Computed values

We ran r²SCAN+rVV10 on CoPdSb2 (#164) and found that its magnetic moment per formula unit is 0.00 μB.

When Gd12Mn6Sn (Im-3) is calculated with PBE+U (remark: another spin order may be lower), the magnetic moment per formula unit is 77.03 μB.

When C14 Laves phase ZrTc2 is calculated with r²SCAN, the magnetic moment per formula unit is 0.00 μB.

When Nb7Ge (#11) is calculated with r²SCAN, the magnetic moment per formula unit is 0.00 μB.

We ran r²SCAN on NaBe4SbO7 (#216) and found that its magnetic moment per formula unit is 0.00 μB.

When Fe4Pd3Ni (#139) is calculated with r²SCAN, the magnetic moment per formula unit is 13.99 μB.

When TlPd2TiO5 (#47) is calculated with r²SCAN (remark: the magnetic order is undecided), the magnetic moment per formula unit is 0.00 μB.

We ran PBE+D3 on (POBr3)2(Br2) (P-1) and found that its magnetic moment per formula unit is 0.00 μB.

When ThAg2 (#191) is calculated with PBEsol, the magnetic moment per formula unit is 0.00 μB.

We ran PBE on CrB2 (#227) and found that its magnetic moment per formula unit is 0.00 μB.

We ran r²SCAN on HfAl8C7 (R-3m) and found that its magnetic moment per formula unit is 0.00 μB.

We ran r²SCAN on Li4NpZrN4 (#164) and found that its magnetic moment per formula unit is 3.0 μB.

When Ni3Ge2 (#59) is calculated with r²SCAN, the magnetic moment per formula unit is 0.00 μB.

We ran BEEF-vdW on CsRbNiO2 (#63) (remark: another spin order may be lower) and found that its magnetic moment per formula unit is 2.0 μB.

When Y2MnCoPb2 (#115) is calculated with r²SCAN (remark: another spin order may be lower), the magnetic moment per formula unit is 5.55 μB.

We ran r²SCAN on BaLaAl2O6 (#123) and found that its magnetic moment per formula unit is 1.0 μB.